First-principles data

compound & space group & case & functional & remark & result \\
\hline
Ga4NP2As & I-42m & +5.4% shear strain between [110] and [001] & PET-OMAD-S+D3(BJ) (machine-learned potential) & - & lowest zone-center optical phonon frequency (negative if imaginary) 91.68 1/cm \\
K2ScInO4 & P2/m & on the lattice of K2TlInO4 & r²SCAN & - & lowest zone-center optical phonon frequency (negative if imaginary) 97.87 1/cm; direction-averaged optical dielectric constant 3.662; n_avg (long-wavelength limit, mean over directions) 1.914 \\
GeNb2GaSb2 & P-4m2 & - & PET-OMat-S (machine-learned potential) & - & lowest zone-center optical phonon frequency (negative if imaginary) 90.97 1/cm \\
Rh4NiAu & P4/mmm & - & r²SCAN & - & lowest zone-center optical phonon frequency (negative if imaginary) 74.43 1/cm \\
K2WO4 & I-42m & - & HSE & - & lowest zone-center optical phonon frequency (negative if imaginary) 74.77 1/cm \\
YRhPdIn & F-43m & - & HSE & - & lowest zone-center optical phonon frequency (negative if imaginary) 93.97 1/cm \\
AgMnO2 & C2/m & -2% biaxial strain in the (100) plane & r²SCAN & not the ground state & lowest zone-center optical phonon frequency (negative if imaginary) 74.84 1/cm \\
HfNi2Si2 & I4/mmm & - & HSEsol & - & lowest zone-center optical phonon frequency (negative if imaginary) 147.1 1/cm \\
FeInPb & Ima2 & - & MACE-MPA-0 (machine-learned potential) & - & lowest zone-center optical phonon frequency (negative if imaginary) -46.27 1/cm \\
BaRhO6I & P312 & +2.25% shear strain between [11-20] and [0001] & r²SCAN & - & lowest zone-center optical phonon frequency (negative if imaginary) 84.26 1/cm; direction-averaged optical dielectric constant 4.323; n_avg (long-wavelength limit, mean over directions) 2.079 \\
Cr3Mn4 & I4/mmm & - & SevenNet-l3i5 (machine-learned potential) & - & lowest zone-center optical phonon frequency (negative if imaginary) 121.8 1/cm \\
Lu3TlC & Pm-3m & on the lattice of La3TlC & GGA-PBEsol & - & lowest zone-center optical phonon frequency (negative if imaginary) 34.35 1/cm \\